DFT results

When Ca4La2AlInO2 in I4/mmm is calculated with MACE-MPA-0 (machine-learned potential) (remark: doubtful: the cell and its end members may not have kept one structure), the formation energy referenced to the P4/mmm phases of Ca2LaAlO and Ca2LaInO is 1.983 meV per atom.